First-principles data

orthorhombic Ca6Ga5 [Immm] by DFT-r2SCAN => permittivity at 633 nm (ε1) -7.2, permittivity at 633 nm (ε2) 8.5
cubic MoO7P2 [Pa-3] by r²SCAN+U => magnetisation 0.16 T
monoclinic CH6BeCl3P [Pc] by r²SCAN+rVV10 => electron density of states mass 0.92 m_e, effective density of conduction states at 300 K 2.2e+19 per cm³, distance to the next conduction band 0.02 eV, hole mass 21 m_e, hole density of states mass 15 m_e, effective density of valence states at 300 K 1.5e+21 per cm³
orthorhombic Ge4La3Zn4 [Immm] by DFT-r2SCAN => electrons per atom (filled shells, La 5d) 2.4, band centre from the Fermi level (filled shells, La 5d) -2.29 eV, electrons per atom (filled shells, La 4f) 0.2, band centre from the Fermi level (filled shells, La 4f) -1.88 eV, electrons per atom (filled shells, Zn 3d) 9.9, band centre from the Fermi level (filled shells, Zn 3d) -7.84 eV
monoclinic Mg2N3Ta [C2/m], substitutional carbon impurity at the nitrogen site, site 4i at 0.23 0 0.74 by DFT-HSE06 (remark: further charges may be stable) => transition level above valence band (0/-1) 0.28 eV, transition level below conduction band (0/-1) 1.86 eV
tetragonal Cd4SeTe4Zn [I-4m2] by vdW-DF => volume 35 Å³/atom
cubic MoNi2 [Fd-3m], on the lattice of NbNi2 by DFT-r2SCAN => net moment 0.6 μB/atom
alpha-Al2O3 [R-3c], Ga on Al's site by DFT-r2SCAN => metastable transition level above valence band (0/-1) 6.99 eV
tetragonal AgCo2Si2 [P4/mbm] by MACE-MPA-0 (machine-learned potential) => lowest optical phonon at the zone centre (negative if imaginary) 51.91 cm⁻¹
tetragonal Cd2STe [P-4m2] by r²SCAN + SOC (remark: The undoped crystal's own electrons and holes change the coefficient by 10 μV/K or more up to 10¹⁸ per cm³ at 900 K, and the second set's often at heavier doping and lower temperature too. Those values hang on the gap, and on giving electrons and holes the same relaxation time. r2SCAN usually makes a gap too narrow. HSE06 gives these bands a gap of 1.15 eV) => undoped Seebeck coefficient with scattering by density of states (600 K) -650 μV/K, undoped Seebeck coefficient with scattering by density of states (900 K) -439 μV/K
orthorhombic AuS3SrY [Cmcm] by DFT-r2SCAN (remark: has imaginary modes; without LO-TO splitting) => top optical phonon 306 cm-1
orthorhombic CNa5NiO5 [Pmm2] by r²SCAN+U => electron mass (along b) 0.61 m_e, electron mass (along a) 0.84 m_e, electron mass (along c) 1.1 m_e